Compound & Symmetry & Case & Method & Remark & Result \\
\hline
PbSe$_{1-x}$Po$_{x}$ (x = 0.514) & #225 & randomly mixed alloy & r²SCAN+rVV10 & - & enthalpy of mixing 27.1 meV/atom; interaction parameter Ω 0.217 eV per shared site; D$_{calc}$ 8.93 g cm⁻³; relative volume deviation from Vegard's law 0.8 % \\
As2S2.833O0.167 & P21/c & random alloy & r²SCAN+rVV10 & - & enthalpy of mixing 19.1 meV/atom; interaction parameter Ω 0.607 eV per shared site; D$_{calc}$ 3.43 g cm⁻³; relative volume deviation from Vegard's law 1.7 % \\
Ir1.476Rh0.524P & Fm-3m & random alloy & r2SCAN & - & enthalpy of mixing -2.1 meV/atom; interaction parameter Ω -0.016 eV per shared site; D$_{calc}$ 14.42 g cm⁻³; relative volume deviation from Vegard's law 0.0 % \\
Zr2.625Rh0.375N4 & Pnma & random alloy & r2SCAN & - & enthalpy of mixing 47.1 meV/atom; interaction parameter Ω 1.004 eV per shared site; net spin moment m$_{s}$ 0.02 μB/atom; D$_{calc}$ 6.55 g cm⁻³; relative volume deviation from Vegard's law -0.4 % \\
Sb1.875In0.125S3 & Pnma & random alloy & r²SCAN+rVV10 & - & enthalpy of mixing 7.1 meV/atom; interaction parameter Ω 0.303 eV per shared site; D$_{calc}$ 4.58 g cm⁻³; relative volume deviation from Vegard's law -0.8 % \\
Ga1.75Co0.25O3 & C2/m & random alloy & r2SCAN & - & enthalpy of mixing 16.3 meV/atom; interaction parameter Ω 0.373 eV per shared site; net spin moment m$_{s}$ 0.00 μB/atom; D$_{calc}$ 5.87 g cm⁻³; relative volume deviation from Vegard's law 0.6 % \\
Co0.733Ru0.267Ga & Pm-3m & random alloy & r2SCAN & - & enthalpy of mixing 1.7 meV/atom; interaction parameter Ω 0.017 eV per shared site; D$_{calc}$ 9.55 g cm⁻³; relative volume deviation from Vegard's law 0.3 % \\
(Bi$_{x}$B$_{1-x}$)$_{2}$Te$_{3}$ (x = 0.9335) & #166 & randomly mixed alloy & r²SCAN+rVV10 & The cell didn't keep the structure that is given, since its atoms moved up to 1.2 Å from their sites, so its values are those of a distorted form & enthalpy of mixing -4.9 meV/atom; interaction parameter Ω -0.195 eV per shared site; D$_{calc}$ 7.39 g cm⁻³; relative volume deviation from Vegard's law 2.4 % \\